HSE06 multiphonon and radiative capture in SRH statistics gives a 15 nm film of Ga₂₂In₁₄N₃₆ doped with beryllium a log10 of the SRH lifetime of -8.92 s. HSE06 multiphonon and radiative capture in SRH statistics gives the Hg center in 1e18 cm⁻³ doped Ga₁₇In₁₉N₃₆ of thickness 400 nm a log10 of the SRH lifetime of -8.50 s. HSE06 multiphonon and radiative capture coefficients in Shockley-Read-Hall statistics gives Li–O in 10 nm of Ga18In18N36 a log10 of the SRH lifetime of -8.74 s. VASP (PBE+U) gives Cd incorporated in a layer of Ga₂₀In₁₆N₃₆ 800 nm thick with a dopant density of 4e17 per cm³ a log10 of the SRH lifetime of -5.95 s. VASP (PBE+U) predicts that the Li–O complex in 10-nm-thick Ga₂₁In₁₅N₃₆ has a log10 of the SRH lifetime of -7.20 s. VASP (HSE06 on PBE+U geometries) gives Hg incorporated in a layer of Ga₁₄In₂₂N₃₆ 400 nm thick with a dopant density of 1e17 per cm³ a log10 of the SRH lifetime of -9.22 s, an open-circuit voltage of 0.882 V and a solar efficiency of 8.00 %. HSE06 multiphonon and radiative capture coefficients in Shockley-Read-Hall statistics gives a 10 nm film of Al₃Ga₂₅In₈N₃₆ doped with calcium a log10 of the SRH lifetime of -4.10 s.